First-principles data

Task: estimate the r2SCAN+rVV10 with HSE06 band edges result for the point defect As_Se in trigonal AgScP2Se6 (P-31c, trigonal) (remark: further charges may be stable).
Answer: charge-state transition level (−/0) referenced to the VBM 0.85 eV and charge-state transition level (−/0) under the CBM 1.53 eV

Task: estimate the hybrid DFT (HSE06) result for O vacancy in Ba3(AsO4)2 (R-3m) (site 18h at 0.16 0.84 0.57) (remark: further charges may be stable).
Answer: charge-state transition level (0/2+) referenced to the VBM 2.55 eV and charge-state transition level (0/2+) under the CBM 3.73 eV

Q: What does hybrid DFT (HSE06) give for Co on Hf's site in CuInHfS4 (Imma)?
A: The charge-state transition level (−/0) referenced to the VBM is 0.02 eV, the charge-state transition level (−/0) under the CBM is 1.28 eV, the charge-state transition level (2−/−) referenced to the VBM is 0.46 eV and the charge-state transition level (2−/−) under the CBM is 0.84 eV.

Q: What does hybrid DFT (HSE06) give for the point defect Li_Zn in cubic ordered Cd0.75Zn0.25Te (P-43m, cubic)?
A: The charge-state transition level (−/0) referenced to the VBM is 0.08 eV and the charge-state transition level (−/0) under the CBM is 1.63 eV.

Task: estimate the r2SCAN with HSE06 band edges result for the point defect Al_Si in sinoite (disilicon dinitride oxide) (remark: further charges may be stable).
Answer: charge-state transition level (−/0) referenced to the VBM 1.43 eV and charge-state transition level (−/0) under the CBM 5.18 eV

Task: estimate the r2SCAN with HSE06 band edges result for the point defect La_Ca in monoclinic CaTe2O5 (P21/c, monoclinic).
Answer: charge-state transition level (0/+) referenced to the VBM 3.48 eV and charge-state transition level (0/+) under the CBM 1.23 eV

Q: What does hybrid DFT (HSE06) give for the point defect Sr_In in orthorhombic strontium indate (Pnma, orthorhombic) (Wyckoff site 4c, atomic coordinates 0.07, 0.25, 0.39)?
A: The charge-state transition level (2+/3+) referenced to the VBM is 0.13 eV, the charge-state transition level (2+/3+) under the CBM is 3.36 eV, the charge-state transition level (+/2+) referenced to the VBM is 0.28 eV, the charge-state transition level (+/2+) under the CBM is 3.21 eV, the charge-state transition level (0/+) referenced to the VBM is 0.74 eV and the charge-state transition level (0/+) under the CBM is 2.75 eV.

Task: estimate the hybrid DFT (HSE06) result for the point defect H_i in tetragonal Cu2BeSiSe4 (I-42m, tetragonal).
Answer: charge-state transition level (−/+) referenced to the VBM 0.54 eV and charge-state transition level (−/+) under the CBM 1.16 eV